formula	space group	case	functional	result
Sr4Ir2In3	C2/m, #12	Ir-193 Mossbauer data	DFT (r2SCAN)	isomer shift against Ir metal (Ir) 0.49 mm/s
Mg5Ir	C2/m, #12	Ir-193 Mossbauer data	DFT (r2SCAN)	isomer shift against Ir metal (Ir) -0.09 mm/s
LaIrPd2Al4	R-3m, #166	Ir-193 Mossbauer data	DFT (r2SCAN)	isomer shift against Ir metal (Ir) 0.16 mm/s
Mn6CoIr	Amm2, #38	Ir-193 Mossbauer data	DFT (r2SCAN)	isomer shift against Ir metal (Ir) 1.03 mm/s
LaIrInGa4	P4/mmm, #123	Ir-193 Mossbauer data	DFT (r2SCAN)	isomer shift against Ir metal (Ir) -0.20 mm/s
La8RuIrPt2	P2/m, #10	Ir-193 Mossbauer data	DFT (r2SCAN)	isomer shift against Ir metal (Ir) 3.54 mm/s
ScIrCl6	C2	193Ir Mössbauer spectrum	r²SCAN+rVV10	isomer shift against Ir metal (Ir) -2.00 mm/s
NiIrZn	C2/m, #12	Ir-193 Mossbauer data	DFT (r2SCAN)	isomer shift against Ir metal (Ir) 0.36 mm/s
TiRhIr2Al4	R-3m	193Ir Mössbauer spectrum	DFT (r2SCAN)	isomer shift against Ir metal (Ir) 0.16 mm/s
SrYIrO6	P-31c, #163	Ir-193 Mossbauer data	DFT (r2SCAN)	isomer shift against Ir metal (Ir) 1.60 mm/s
Ba3IrC4	C2/m, #12	Ir-193 Mossbauer data	DFT (r2SCAN)	isomer shift against Ir metal (Ir) 1.46 mm/s
IrPtZn6	Fmmm, #69	Ir-193 Mossbauer data	DFT (r2SCAN)	isomer shift against Ir metal (Ir) -0.81 mm/s
MnNi6Ir2	P-1	193Ir Mössbauer spectrum	DFT (r2SCAN)	isomer shift against Ir metal (Ir) 0.97 mm/s
Zr2Co2Ir2ZnIn	P-4m2, #115	Ir-193 Mossbauer data	DFT (r2SCAN)	isomer shift against Ir metal (Ir) 0.75 mm/s
La2IrZnC	P4/mmm, #123	Ir-193 Mossbauer data	DFT (r2SCAN)	isomer shift against Ir metal (Ir) 1.56 mm/s
Sr2IrInC	P4/mmm	193Ir Mössbauer spectrum	DFT (r2SCAN)	isomer shift against Ir metal (Ir) 1.30 mm/s
LiIrGa2	Fm-3m	193Ir Mössbauer spectrum	DFT (r2SCAN)	isomer shift against Ir metal (Ir) 0.40 mm/s; quadrupole splitting (Ir) 0.00 mm/s
Y2IrGeSi	C2/m	193Ir Mössbauer spectrum	DFT (r2SCAN)	isomer shift against Ir metal (Ir) -0.03 mm/s
Sc5Ir4Si10	P4/mbm, #127	Ir-193 Mossbauer data	DFT (r2SCAN)	isomer shift against Ir metal (Ir) 0.75 mm/s
Zr2Ni2IrPtAl2	P-4m2	193Ir Mössbauer spectrum	DFT (r2SCAN)	isomer shift against Ir metal (Ir) 1.25 mm/s
MnCr2IrO8	Cmmm, #65	Ir-193 Mossbauer data	DFT (r2SCAN)	isomer shift against Ir metal (Ir) -0.29 mm/s
Y2IrCu3Ga4	P-4m2, #115	Ir-193 Mossbauer data	DFT (r2SCAN)	isomer shift against Ir metal (Ir) 0.25 mm/s
MgIrPdAl	F-43m, #216	Ir-193 Mossbauer data	DFT (r2SCAN)	isomer shift against Ir metal (Ir) -0.12 mm/s; quadrupole splitting (Ir) 0.00 mm/s